{"compound": "antiperovskite Cr3GaN", "method": "PBEsol+DMFT", "coefficient of the T-linear term in the electronic heat capacity [mJ/(mol K²)]": 22.780}
{"compound": "trigonal Ni2InGa2", "space_group": "P-3m1", "method": "DFT (r2SCAN)", "energy above the ground-state hull [meV per atom]": 69, "cohesive energy Ec [eV per atom]": 3.77, "density of states at the Fermi level [per eV per atom]": 0.30, "unrenormalized Sommerfeld coefficient γ0 [mJ/(mol K²)]": 3.55, "ρ_calc [g/cm³]": 8.17}